formula, theory, ΔH_f [eV/atom]
antiperovskite Co3NZn, r²SCAN, -0.05